ZnP2O6 (space group #5) / DD-r2SCANH with spin-orbit coupling / computed energy band gap: 9.39 eV
SnBiSbTe4 (space group C2/m), sheet, 2 layers / LDA / computed energy band gap: 0.38 eV
HB4O5F3 (space group #7) / r2SCAN / computed energy band gap: 8.57 eV
Ti3RhH4 (space group #123) / r2SCAN / computed energy band gap: 0.00 eV
CaBi3O4Cl3 (space group #107) / HSE06 / computed energy band gap: 2.11 eV
Ga2ZrCl6 (space group #225) / HSE06 / computed energy band gap: 4.61 eV
Ba3Ti3O6(BO3)2 (space group #157) / HSE06 / computed energy band gap: 4.15 eV
TiAg2Al (space group P4mm) / PBE / computed energy band gap: 0.00 eV
CdFeF4 (space group #65) / r2SCAN+U / computed energy band gap: 1.54 eV
K3P (space group #225) / r2SCAN / computed energy band gap: 1.45 eV
RbMgHfF7 (space group #63) / DD-r2SCANH with spin-orbit coupling / computed energy band gap: 12.59 eV
InAlN2 (space group #160) / PBEsol / computed energy band gap: 0.53 eV [measured: Al0.5In0.5N (alloy, wurtzite, P63mc): optical gap = 2.56 eV (film, sputtered on sapphire, degenerate n-type 10^20-10^21 cm-3, Burstein-Moss shifted)]
Ba2ZnAs2 (space group #72) / HSE06 / computed energy band gap: 1.17 eV
PbFeO(BO3) (space group #62) / r2SCAN+U / computed energy band gap: 2.63 eV
MnOs3 (space group #194) / r2SCAN / computed energy band gap: 0.00 eV
HfMo2O8 (space group #126) / r2SCAN / computed energy band gap: 3.50 eV